r2SCAN+U predicts that Y2Mn2O7 (Fd-3m) has a shear modulus μ of 121 GPa, a Young's modulus (Y) of 303 GPa, a Poisson's ratio ν of 0.25, a crystal density of 5.45 g/cc, a bulk modulus (K) of 205 GPa and an elastic anisotropy (universal index) of 0.01. r2SCAN + spin-orbit coupling predicts that barium copper phosphide (BaCuP) (P2<sub>1</sub>3, No. 198) has a r²SCAN energy gap with spin-orbit interaction of 1.02 eV. HSE12 predicts that titanium sulfide (Ti<sub>2</sub>S) (P6<sub>3</sub>/mmc, No. 194) has a lowest Γ-point phonon frequency excluding acoustic modes (imaginary reported as negative) of 130.5 cm^-1. PBEsol predicts that Mo<sub>4</sub>Ru<sub>3</sub>Co intermetallic (I4/mmm, No. 139) has a cell volume per atom of 13.9 Å^3/atom. r2SCAN gives La2ZnAl7 (P-4m2) an ε′(633 nm) of -1.3 and an imaginary part of the relative permittivity at 633 nm of 30. HSE06 predicts that Ge9O3N10 (P63/m) has a theoretical direct gap E<sub>g</sub>^dir of 3.79 eV. r2SCAN predicts that silver hafnium vanadium oxide (AgHfVO<sub>5</sub>) (C2/c, No. 15) (remark: doubtful: it relaxed to a cell whose proportions differ from the given one's by over 8%) has a lowest Γ-point phonon frequency excluding acoustic modes (imaginary reported as negative) of -48.72 cm^-1, an orientationally averaged electronic relative permittivity ε<sub>r</sub>,∞ of 4.466 and an isotropically averaged refractive index n(λ → ∞) of 2.113. r2SCAN gives Al<sub>20</sub>Ca<sub>80</sub> amorphous alloy (remark: a learned potential made the glass) a harmonic lattice specific heat C<sub>V</sub> at 500 K of 0.657 J/g·K and a harmonic lattice specific heat C<sub>V</sub> at 600 K of 0.659 J/g·K. GAM predicts that an arsenic substitutional on sulfur (As<sub>S</sub>) (site 3 of 5) in Hf<sub>3</sub>S<sub>5</sub>Te (P3m1, No. 156) (1 out of 20) has an electronic DOS in a window of about ±0.4 eV centered on the Fermi energy of 0.200 states/eV per atom. r2SCAN+rVV10 shifted to the HSE06 gap gives barium silver magnesium chloride (BaAgMgCl<sub>6</sub>) (C2, No. 5) a refractive index in the long-wavelength limit of 1.89, an optical permittivity ε<sub>opt</sub> of 3.57, a n(589 nm) of 1.93, a long-wavelength birefringence of 0.266, a Δn at 589 nm of 0.544 and an energy at which direct absorption first reaches 1 per micrometre of 1.67 eV. HSE06 predicts that MgCdZn2Se4 (I-42m) has a cell volume per atom of 25.3 Å^3/atom. SevenNet-l3i5 (machine-learned potential) predicts that Zr4Te3Se (I4mm) has an incompressibility of 34 GPa. r2SCAN, against HSE06's band edges gives a chromium substitutional on zirconium (Cr<sub>Zr</sub>) in orthorhombic perovskite ZrPbO<sub>3</sub> (Pbam, No. 55) a defect donor level below the conduction band edge of 2.81 eV, an acceptor transition level relative to the valence band maximum of 1.22 eV and an ionisation energy of the defect's deepest level with respect to the closer band edge of 1.22 eV. r2SCAN gives NiCu<sub>2</sub>Zn<sub>2</sub> intermetallic (Cmmm, No. 65) a Ni 3d partial density of states at the Fermi level per eV per Ni atom of 0.33, a Cu 3d partial density of states at the Fermi level per eV per Cu atom of 0.063 and a Zn 3d partial density of states at the Fermi level per eV per Zn atom of 0.008. HSE06 predicts that Sc4GeTe4 (C2/m) has a theoretical band gap of 0.00 eV. r2SCAN gives a (121) slab of erbium thallium sulfide (Er<sub>3</sub>TlS) (Pnma, No. 62) an E<sub>vac</sub> − E<sub>F</sub> of 2.94 eV. r2SCAN gives RhNiLaSbP (P4/nmm, No. 129) an electronic density of states at the Fermi level N(E<sub>F</sub>) of 0.43 per eV per atom. r2SCAN gives titanium palladium nitride (Ti<sub>2</sub>PdN) (P6<sub>3</sub>/mmc, No. 194) a n(Ti 3d) per atom summed over filled states of 2.7, a barycentre of the filled part of the Ti 3d band referenced to the Fermi energy of -2.60 eV, a n(Pd 4d) per atom summed over filled states of 9.2, a barycentre of the filled part of the Pd 4d band referenced to the Fermi energy of -3.44 eV, a n(N 2p) per atom summed over filled states of 4.1 and a barycentre of the filled part of the N 2p band referenced to the Fermi energy of -5.64 eV. the study of a defect (r2SCAN+rVV10, against HSE06's band edges) predicts that an arsenic substitutional on selenium (As<sub>Se</sub>) in B<sub>2</sub>SeS (R3m, No. 160) has a defect formation energy at mid-gap under the most favorable growth conditions of 0.53 eV. LDA predicts that SiSe<sub>2</sub> (P-3m1, No. 164) ((0001) in-plane biaxial strain of +2.25%) (remark: doubtful: the gap is so narrow that the bands may be inverted) has a direction-averaged hole mass m<sub>h</sub> (harmonic mean) of 0.357 m0. r2SCAN+rVV10 predicts that a-HfO<sub>2</sub>-MgO-Lu<sub>2</sub>O<sub>3</sub> (molar ratio 72.2:24.7:3.1) (remark: a learned potential made the glass) has a mass per unit volume of 8.488 g/cc, a Young's modulus (Y) of 143.334 GPa, an average cation coordination number of 6.113, a bond length (mean) of 2.105 Å and a formation energy of -3.582 eV atom⁻¹. r2SCAN+rVV10 predicts that P63/mmc Ti2GaN(0001) on P63mc AlN(0001)A, fit 2 has a shortest nearest-neighbor distance across the interface of 1.98 Å and an interface dipole Δ of -0.257 eV. r2SCAN predicts that the (100) surface of VIr2Al8 (Immm) (ending in VIr2Al8 over VIr2Al8) has a mean tensile surface stress (τ<sub>11</sub> + τ<sub>22</sub>)/2 of 2.3 N/m. r2SCAN predicts that Ba<sub>6</sub>MgAu<sub>2</sub> intermetallic (Immm, No. 71) has an Au–Au nearest-neighbor distance of 3.05 Å, a d<sub>NN</sub>(Ba–Au) of 3.30 Å and a d<sub>NN</sub>(Ba–Mg) of 3.67 Å.